According to r2SCAN+rVV10 shifted to the HSE06 gap, monoclinic C₇H₂Cl₃N in P2₁/c, monoclinic has a n_∞ of 1.85, an ε_∞ of 3.42, a real part of the complex refractive index at 589 nm of 1.91, a Δn (long-wavelength limit) of 0.553, a birefringence at a wavelength of 589 nm of 0.632 and an Abbe number of 18.